Sb2TeSe2 (R-3m, No. 166), temperature: 300, bands: hse06, doping: 19; Boltzmann transport at a constant relaxation time (r2SCAN's bands fitted to HSE06's, with spin-orbit coupling); CRTA Seebeck coefficient α at nh = 10¹⁹ cm⁻³ and T = 300 K: 273 μV/K; hole conductivity effective mass at 300 K and a carrier concentration of 10¹⁹ cm⁻³: 0.32 m₀; hole Fermi-surface complexity factor (carrier density 10¹⁹ cm⁻³, T = 300 K): 4.0; p-type PF_max (300 K, τ = 10 fs): 25.5 μW/(cm K²); p-type PF_max (best axis, 300 K, τ = 10 fs): 27.5 μW/(cm K²); ratio of the maximum p-type power factor along the best axis to the worst-axis power factor at the same carrier concentration and 300 K: 1.3